{"formula": "Mn2RhPt", "sg": "P4/mmm", "xc": "DFT-r2SCAN", "imaginary dielectric function ε2 (interband only) at 3 eV": 21, "imaginary dielectric function ε2 (interband only) at 5 eV": 5.8}
{"formula": "LiRhCu6", "sg": "P-6m2", "xc": "DFT-r2SCAN", "imaginary dielectric function ε2 (interband only) at 3 eV": 11, "imaginary dielectric function ε2 (interband only) at 5 eV": 5.3}
{"formula": "Y6Ga2Al", "sg": "Immm", "xc": "DFT-r2SCAN", "imaginary dielectric function ε2 (interband only) at 0.5 eV": 38, "imaginary dielectric function ε2 (interband only) at 0.75 eV": 40, "imaginary dielectric function ε2 (interband only) at 1 eV": 39, "imaginary dielectric function ε2 (interband only) at 1.25 eV": 34, "imaginary dielectric function ε2 (interband only) at 1.5 eV": 24, "imaginary dielectric function ε2 (interband only) at 2 eV": 16}
{"formula": "Sr2NiP", "sg": "R3m", "xc": "r²SCAN+rVV10", "imaginary dielectric function ε2 (interband only) at 0.5 eV": 23, "imaginary dielectric function ε2 (interband only) at 0.75 eV": 29, "imaginary dielectric function ε2 (interband only) at 1 eV": 11, "imaginary dielectric function ε2 (interband only) at 1.25 eV": 9.0, "imaginary dielectric function ε2 (interband only) at 1.5 eV": 6.0, "imaginary dielectric function ε2 (interband only) at 2 eV": 9.3}
{"formula": "Zr2IrAl3", "sg": "R-3m", "xc": "DFT-r2SCAN", "imaginary dielectric function ε2 (interband only) at 3 eV": 9.7, "imaginary dielectric function ε2 (interband only) at 5 eV": 10}
{"formula": "Ca2IrCu", "sg": "Amm2", "xc": "DFT-r2SCAN", "imaginary dielectric function ε2 (interband only) at 0.5 eV": 64, "imaginary dielectric function ε2 (interband only) at 0.75 eV": 38, "imaginary dielectric function ε2 (interband only) at 1 eV": 28, "imaginary dielectric function ε2 (interband only) at 1.25 eV": 19, "imaginary dielectric function ε2 (interband only) at 1.5 eV": 17, "imaginary dielectric function ε2 (interband only) at 2 eV": 16}
{"formula": "Zr6AuGa", "sg": "Pm-3", "xc": "DFT-r2SCAN", "imaginary dielectric function ε2 (interband only) at 0.5 eV": 73, "imaginary dielectric function ε2 (interband only) at 0.75 eV": 80, "imaginary dielectric function ε2 (interband only) at 1 eV": 57, "imaginary dielectric function ε2 (interband only) at 1.25 eV": 48, "imaginary dielectric function ε2 (interband only) at 1.5 eV": 42, "imaginary dielectric function ε2 (interband only) at 2 eV": 25}
{"formula": "TiAgAl2", "sg": "P4/mmm", "xc": "DFT-r2SCAN", "imaginary dielectric function ε2 (interband only) at 0.5 eV": 28, "imaginary dielectric function ε2 (interband only) at 0.75 eV": 26, "imaginary dielectric function ε2 (interband only) at 1 eV": 26, "imaginary dielectric function ε2 (interband only) at 1.25 eV": 26, "imaginary dielectric function ε2 (interband only) at 1.5 eV": 25, "imaginary dielectric function ε2 (interband only) at 2 eV": 21}
{"formula": "Sr2Au3InAl4", "sg": "P-4m2", "xc": "DFT-r2SCAN", "imaginary dielectric function ε2 (interband only) at 0.5 eV": 74, "imaginary dielectric function ε2 (interband only) at 0.75 eV": 31, "imaginary dielectric function ε2 (interband only) at 1 eV": 30, "imaginary dielectric function ε2 (interband only) at 1.25 eV": 20, "imaginary dielectric function ε2 (interband only) at 1.5 eV": 16, "imaginary dielectric function ε2 (interband only) at 2 eV": 16}
{"formula": "BaLaPt10", "sg": "Pmmm", "xc": "DFT-r2SCAN", "imaginary dielectric function ε2 (interband only) at 0.5 eV": 73, "imaginary dielectric function ε2 (interband only) at 0.75 eV": 46, "imaginary dielectric function ε2 (interband only) at 1 eV": 42, "imaginary dielectric function ε2 (interband only) at 1.25 eV": 38, "imaginary dielectric function ε2 (interband only) at 1.5 eV": 30, "imaginary dielectric function ε2 (interband only) at 2 eV": 25}
{"formula": "Sc3AuN", "sg": "R-3c", "xc": "DFT-r2SCAN", "imaginary dielectric function ε2 (interband only) at 3 eV": 10, "imaginary dielectric function ε2 (interband only) at 5 eV": 8.8}
{"formula": "TcBe8Al3", "sg": "P3m1", "xc": "DFT-r2SCAN", "imaginary dielectric function ε2 (interband only) at 3 eV": 16, "imaginary dielectric function ε2 (interband only) at 5 eV": 13}
{"formula": "PdAu3", "sg": "Pmmn", "xc": "DFT-r2SCAN", "imaginary dielectric function ε2 (interband only) at 3 eV": 10, "imaginary dielectric function ε2 (interband only) at 5 eV": 5.0}
{"formula": "Ca2Pt4GaSi3", "sg": "P-4m2", "xc": "DFT-r2SCAN", "imaginary dielectric function ε2 (interband only) at 0.5 eV": 78, "imaginary dielectric function ε2 (interband only) at 0.75 eV": 55, "imaginary dielectric function ε2 (interband only) at 1 eV": 48, "imaginary dielectric function ε2 (interband only) at 1.25 eV": 27, "imaginary dielectric function ε2 (interband only) at 1.5 eV": 21, "imaginary dielectric function ε2 (interband only) at 2 eV": 12}
{"formula": "Ba2Sr3Al9", "sg": "R-3m", "xc": "DFT-r2SCAN", "imaginary dielectric function ε2 (interband only) at 0.5 eV": 33, "imaginary dielectric function ε2 (interband only) at 0.75 eV": 37, "imaginary dielectric function ε2 (interband only) at 1 eV": 32, "imaginary dielectric function ε2 (interband only) at 1.25 eV": 32, "imaginary dielectric function ε2 (interband only) at 1.5 eV": 23, "imaginary dielectric function ε2 (interband only) at 2 eV": 21}
{"formula": "Sm9Ga4", "sg": "I4/m", "xc": "DFT-r2SCAN", "imaginary dielectric function ε2 (interband only) at 3 eV": 14, "imaginary dielectric function ε2 (interband only) at 5 eV": 5.4}
{"formula": "Y2N", "sg": "R-3m", "xc": "r²SCAN+rVV10", "imaginary dielectric function ε2 (interband only) at 0.5 eV": 23, "imaginary dielectric function ε2 (interband only) at 0.75 eV": 29, "imaginary dielectric function ε2 (interband only) at 1 eV": 18, "imaginary dielectric function ε2 (interband only) at 1.25 eV": 14, "imaginary dielectric function ε2 (interband only) at 1.5 eV": 13, "imaginary dielectric function ε2 (interband only) at 2 eV": 7.5}
{"formula": "Mg2Ag2Au", "sg": "C2/m", "xc": "DFT-r2SCAN", "imaginary dielectric function ε2 (interband only) at 3 eV": 6.6, "imaginary dielectric function ε2 (interband only) at 5 eV": 3.1}
{"formula": "Sc4Ni2InSi4", "sg": "C2/m", "xc": "DFT-r2SCAN", "imaginary dielectric function ε2 (interband only) at 3 eV": 14, "imaginary dielectric function ε2 (interband only) at 5 eV": 9.6}
{"formula": "Bi2In2Te5", "sg": "P-3m1", "xc": "r²SCAN+rVV10", "imaginary dielectric function ε2 (interband only) at 3 eV": 13, "imaginary dielectric function ε2 (interband only) at 5 eV": 4.4}
{"formula": "CaAg4In2", "sg": "R-3m", "xc": "DFT-r2SCAN", "imaginary dielectric function ε2 (interband only) at 3 eV": 6.3, "imaginary dielectric function ε2 (interband only) at 5 eV": 4.3}
{"formula": "YbNi4Tl", "sg": "F-43m", "xc": "DFT-r2SCAN", "imaginary dielectric function ε2 (interband only) at 0.5 eV": 86, "imaginary dielectric function ε2 (interband only) at 0.75 eV": 68, "imaginary dielectric function ε2 (interband only) at 1 eV": 41, "imaginary dielectric function ε2 (interband only) at 1.25 eV": 44, "imaginary dielectric function ε2 (interband only) at 1.5 eV": 32, "imaginary dielectric function ε2 (interband only) at 2 eV": 15}
{"formula": "SrMgPtGa2", "sg": "Imm2", "xc": "DFT-r2SCAN", "imaginary dielectric function ε2 (interband only) at 3 eV": 9.6, "imaginary dielectric function ε2 (interband only) at 5 eV": 4.7}
{"formula": "Ca2Rh3GaSi4", "sg": "P-4m2", "xc": "DFT-r2SCAN", "imaginary dielectric function ε2 (interband only) at 0.5 eV": 85, "imaginary dielectric function ε2 (interband only) at 0.75 eV": 51, "imaginary dielectric function ε2 (interband only) at 1 eV": 39, "imaginary dielectric function ε2 (interband only) at 1.25 eV": 25, "imaginary dielectric function ε2 (interband only) at 1.5 eV": 18, "imaginary dielectric function ε2 (interband only) at 2 eV": 9.6}
{"formula": "YNi2Pt3", "sg": "P6/mmm", "xc": "DFT-r2SCAN", "imaginary dielectric function ε2 (interband only) at 0.5 eV": 66, "imaginary dielectric function ε2 (interband only) at 0.75 eV": 73, "imaginary dielectric function ε2 (interband only) at 1 eV": 51, "imaginary dielectric function ε2 (interband only) at 1.25 eV": 42, "imaginary dielectric function ε2 (interband only) at 1.5 eV": 31, "imaginary dielectric function ε2 (interband only) at 2 eV": 19}